[DFT (PBE)] AlBNP [P3m1] (remark: doubtful): electron effective mass = 0.27 m_e
[r2SCAN+rVV10] CdInGaTe4 [I-4]: electron effective mass = 0.13 m_e